Simulation summary

Compound  Symmetry  Method  Result
La3Ge2Si4  C2/m, #12  DFT (r2SCAN)  zz component of the Ge electric-field-gradient tensor in its principal axis system -9.68 ×10²¹ V/m²; Ge quadrupolar asymmetry parameter ηQ 0.53; size of the Ge NMR quadrupolar coupling CQ 45.9 MHz; highest ν_NQR(Ge) 7.47 MHz
MgZrAu4  Cmmm, #65  DFT (r2SCAN)  zz component of the Mg electric-field-gradient tensor in its principal axis system 0.30 ×10²¹ V/m²; Mg quadrupolar asymmetry parameter ηQ 0.21; size of the Mg NMR quadrupolar coupling CQ 1.44 MHz; highest ν_NQR(Mg) 0.427 MHz; zz component of the Zr electric-field-gradient tensor in its principal axis system -3.37 ×10²¹ V/m²; Zr quadrupolar asymmetry parameter ηQ 0.66